Simulation summary

## HfPdAgAl (F-43m)
sX-LDA results
unit cell volume: 259.1 Å³
number of atoms in the cell: 16

## orthorhombic Zr$_3$N$_4$
DFT (r2SCAN) results
volume of the unit cell: 348.0 Å³
number of atoms in the cell: 28

## CoFe$_4$Ni$_3$ (#5)
PET-OMat-S (machine-learned potential) results
cell volume V (Z = 2): 180.0 Å³

## SrLaPt2Sb2 (P-3m1)
DFT (r2SCAN) results
conventional cell volume (6 atoms): 158.8 Å³